Simulation summary

CaYS₂ [P4/mmm] was studied in DFT-r2SCAN, where its absolute entropy at 298.15 K equals 111.64 J/(mol K).

RhNi [P4/mmm] was studied in DFT-PBEsol, where its absolute entropy at 298.15 K equals 60.72 J/(mol K).

Within DFT-r2SCAN, MgAg₂Te₂ [P3̄m1] is found to have an absolute entropy at 298.15 K of 232.55 J/(mol K).

Within DFT-r2SCAN, wurtzite indium monophosphide (InP) [P6₃mc] is found to have an absolute entropy at 298.15 K of 63.54 J/(mol K). Measurements on InP (F-43m) find a standard entropy of 59.8 J/(mol K) (298 K).

niobium digermanide (NbGe2) [I4/mmm] was studied in DFT-PBEsol, where its absolute entropy at 298.15 K equals 93.30 J/(mol K).

Within DFT-r2SCAN, magnesium metasilicate (MgSiO3) [R32] is found to have an absolute entropy at 298.15 K of 51.65 J/(mol K). Experimentally, MgSiO3 (phase not stated) has a standard entropy of 16.2 cal/(mol K) (298 K).

SrZrN2 [R-3m] was studied in DFT-r2SCAN, where its absolute entropy at 298.15 K equals 88.60 J/(mol K).

Within DFT-r2SCAN, MoRh [P4/mmm] is found to have an absolute entropy at 298.15 K of 63.46 J/(mol K).